[HSE06] HZO [Pc, monoclinic], Mg_Hf-La_Hf complex, alloy with ordered site occupancy (remark: shallow levels aren't counted): most negative thermodynamically stable charge state = -3 e
[HSE06] MnInF3 [P-1], (001) surface, ending in In over F, from the bulk band edges: surface electron affinity χ = 2.6 eV
[PBEsol] tetragonal Sr5SSe4 [I4/mmm, tetragonal], at p = 4 GPa (remark: without LO-TO splitting): highest optical phonon frequency at Γ = 250 1/cm
[r²SCAN+U shifted to the HSE06 gap] Mn2CrTi3(PO4)6 [R3]: calculated E_onset − Eg = 0.00 eV, E_onset (direct absorption, α = 10/μm) = 1.62 eV, absorption coefficient at 589 nm from direct transitions = 0.00 per μm, theoretical maximum power conversion efficiency of a 0.5 μm thick solar cell from direct absorption = 11.1 %
[r2SCAN] monoclinic Ga2Ir2Sr2B [C2/m, monoclinic]: plasma frequency ωp = 3.17 eV, rms Fermi velocity ⟨v_F²⟩^(1/2) = 4.34 ×10⁵ m/s, ρλ = 23.1 ×10⁻¹⁶ Ω m², ωp,min = 2.37 eV, largest intraband plasma frequency = 3.68 eV, resistivity–mean free path product along the best axis = 17.7 ×10⁻¹⁶ Ω m²
[r²SCAN+rVV10 with HSE06 band edges] C14H14N12O6Zn [P-1], N vacancy, site 2i at 0.0 0.1 0.24 (remark: further charges may be stable): no-phonon line energy for hole trapping by the defect in charge state -1 = 2.81 eV, Franck–Condon shift for hole capture at charge -1 = 0.41 eV, average phonon energy for hole capture in charge state -1 = 127 meV, classical barrier ΔEb for non-radiative hole capture in the -1 charge state = 3.48 eV, luminescence band maximum for radiative capture of a hole by the defect with charge -1 = 2.40 eV, full width at half maximum of the emission band at 300 K for hole capture at charge -1 = 0.54 eV
[PBEsol] rhombohedral AgPt2Mg4 [R-3m, rhombohedral], -2.4% (0001) biaxial strain: density of electronic states g(E) within roughly 0.2 eV on either side of the Fermi level = 0.361 states/eV per atom, strain energy = 10.92 meV/atom, avg. in-plane stress (+ = tension) = -3.865 GPa
[r²SCAN+SOC] cubic AlY3(111) [Pm-3m, cubic], 10.9 Å slab: electron work function = 3.5 eV
[r2SCAN] rhombohedral barium sulfite(11-20) [R3m, rhombohedral]: surface ionization energy = 4.9 eV
[r2SCAN] BaCrTeO6 [C2], (021) surface (remark: may be polar): surface energy = 0.6 J m-2
[r2SCAN] orthorhombic ZnCoTa [Cmcm, orthorhombic]: Vzz at the Ta nucleus = 8.66 ×10²¹ V/m², asymmetry parameter of the electric field gradient at Ta = 0.37, abs(CQ) for Ta = 664 MHz, highest Ta NQR frequency = 140 MHz, Vzz at the Co nucleus = 2.33 ×10²¹ V/m², asymmetry parameter of the electric field gradient at Co = 0.61
[HSE06] monoclinic Al2Ga2Au3CuTe8 [P2/m, monoclinic]: calculated band-gap energy = 1.3 eV
[r2SCAN] rhombohedral AlGaPd6Ba2 [R-3m, rhombohedral]: nearest-neighbour Pd–Al distance = 2.44 Å, nearest-neighbour Pd–Ga distance = 2.54 Å, nearest-neighbour Ba–Pd distance = 3.24 Å
[r²SCAN+U shifted to the HSE06 gap] monoclinic U3ScBa4O12 [C2/m, monoclinic]: long-wavelength index of refraction = 2.11, high-frequency dielectric constant ε∞ = 4.44, refractive index at 589 nm = 2.40, long-wavelength birefringence = 0.047, E_onset (direct absorption, α = 1/μm) = 2.02 eV
[TASK] rhombohedral InCdPS [R3m, rhombohedral], under uniaxial strain of +2.4% in the [0001] direction, other dimensions fixed: calculated minimum vertical band gap = 1.816 eV
[r2SCAN] trigonal TaHfC [P3m1, trigonal]: nearest-neighbour Ta–C distance = 2.20 Å, nearest-neighbour Hf–C distance = 2.28 Å
[r2SCAN] monoclinic Cu3Pt6Ti [P21/m, monoclinic]: plasma frequency ωp = 3.28 eV, rms Fermi velocity ⟨v_F²⟩^(1/2) = 3.34 ×10⁵ m/s, ρλ = 16.9 ×10⁻¹⁶ Ω m², ωp,min = 3.02 eV, largest intraband plasma frequency = 3.63 eV, resistivity–mean free path product along the best axis = 14.1 ×10⁻¹⁶ Ω m²
[r²SCAN with HSE06 band edges] monoclinic Li4SeO5 [C2/c, monoclinic], Fe_Li, 8f (0.2, 0.34, 0.15), growth conditions giving the lowest defect formation energy (remark: further charges may be stable): formation energy (EF = Eg/2) = 2.83 eV
[r2SCAN] tetragonal AlGaCuO4 [P4122, tetragonal]: cv at 298 K = 0.563 J g⁻¹ K⁻¹
[r2SCAN] orthorhombic Ca2GeP2 [Cmc21, orthorhombic]: frequency of the strongest IR mode = 280 1/cm, band strength A of the most intense IR absorption = 440 km/mol, ΣI_IR = 2684 km/mol, maximum polar-mode LO frequency ωLO = 362 1/cm
[r2SCAN] tetragonal Ga2Rh5NbY2 [P4/mbm, tetragonal]: mean ε2 over 800–2500 nm (interband only, no Drude term) = 35
[r2SCAN] GdRh2 [Fd-3m]: per-atom electron population of the occupied Gd(5d) states = 2.1, band center ε_5d − EF of occupied Gd states = -2.60 eV, per-atom electron population of the occupied Gd(4f) states = 7.1, band center ε_4f − EF of occupied Gd states = -5.07 eV, per-atom electron population of the occupied Rh(4d) states = 8.3, band center ε_4d − EF of occupied Rh states = -2.52 eV
[r²SCAN+rVV10] rhombohedral gallium telluride [R3m, rhombohedral]: per-axis rms displacement of Ga atoms from equilibrium at 298 K = 0.119 Å, per-axis rms displacement of Te atoms from equilibrium at 298 K = 0.113 Å
[r²SCAN+rVV10] RuGa2 (111) on NaHF2 (01-12): work of separation = 0.32 J m-2, minimum interfacial distance = 2.55 Å, dipole-induced potential shift at the interface = 0.81 eV
[r2SCAN] Pd5SbAs [P4/mmm], (100) surface, ending in half a plane of Pd2Sb over Pd3As: directionally averaged tensile surface stress = 0.3 N/m
[r²SCAN+U+rVV10] tetragonal CuSr2O2IBr [I4mm, tetragonal]: E_form = -2.1 eV per atom
[r2SCAN] BaBeSiO4 [Cm]: V/N = 14 Å3/atom
[r²SCAN with HSE06 band edges] monoclinic Na3BP2 [P21/c, monoclinic], Si_P, 4e position (0.0, 0.72, 0.36), grown under conditions most conducive to this defect: defect formation energy at the valence band maximum (q = +1) = 2.46 eV, defect formation energy at the valence band maximum (q = 0) = 2.53 eV, defect formation energy at the valence band maximum (q = -1) = 3.81 eV
[r²SCAN+rVV10] monoclinic P11H3 [Cm, monoclinic]: in-plane effective electron mass m*e,∥ = 0.58 m0, DOS effective mass md* of the conduction band = 2.0 m0, effective density of states in the conduction band at 300 K = 7.2e+19 per cm³, gap to the next-higher conduction band = 0.00 eV, mh* = 0.69 m0, in-plane hole mass = 0.51 m0
[r2SCAN] cubic Mg31CuO32 [Pm-3m, cubic]: B/G = 1.49, longitudinal speed of sound = 9.14 km/s, vt = 5.44 km/s, average sound velocity = 6.03 km/s, θ_Debye = 853 K, minimum lattice thermal conductivity κ_min = 2.5 W/m·K
[r²SCAN+rVV10] orthorhombic In2CaSe4 [Cccm, orthorhombic]: elastic stiffness C11 = 109 GPa, elastic stiffness C12 = 19.4 GPa, elastic stiffness C13 = 20.1 GPa, elastic stiffness C22 = 55.8 GPa, elastic stiffness C23 = 19.3 GPa, elastic stiffness C33 = 65.8 GPa
[r²SCAN+U] cubic Co4Cu3BiO12 [Im-3, cubic]: calculated band-gap energy = 0.5 eV